formula & theory & result \\
\hline
GeSe/ZrNI heterobilayer & r²SCAN+rVV10 with HSE06 band edges & ΔE$_c$ (GeSe relative to ZrNI) 1.065 eV \\
ZrSe$_2$/MoSe$_2$ heterobilayer & r²SCAN+rVV10 with HSE06 band edges & ΔE$_c$ (ZrSe$_2$ relative to MoSe$_2$) -1.05 eV \\
MgI$_2$/GeSe heterobilayer & r²SCAN+rVV10 with HSE06 band edges & ΔE$_c$ (MgI$_2$ relative to GeSe) 0.621 eV \\
WS$_2$/MgPSe$_3$ heterobilayer & r²SCAN+rVV10 with HSE06 band edges & ΔE$_c$ (WS$_2$ relative to MgPSe$_3$) -0.242 eV \\